DFT results

crystal	symmetry	method	hole-band spin splitting [meV]	valence-band spin-splitting strength α_v [eV Å]	conduction band spin-splitting energy [meV]	spin-splitting coefficient α_CB [eV Å]
orthorhombic Li3CuO2F2	No. 65	r2SCAN+SOC	0.00	0.00	0.00	0.00
monoclinic BaZn2(AsO4)2	No. 14	r2SCAN+SOC	0.00	0.00	0.00	0.00